At the r²SCAN level, tetragonal HfGeTe (P4/nmm, No. 129) shows a calculated density of 8.90 g/cm³, an energy above the convex hull of competing phases of -26 meV per atom and a D(EF) of 0.21 per eV per atom. In experiments on it, the density is 9.88 g/cm³ (tetragonal, X-ray density). At the r²SCAN level, tetragonal SiN2H2 (I-42d, No. 122) shows a calculated density of 2.09 g/cm³ and a cohesive energy Ec of 4.57 eV/atom.